Computed values

monoclinic RuPSe in P2$_1$/c, no. 14 | DFT (PBEsol) | unit cell volume (Z = 4): 194.5 Å³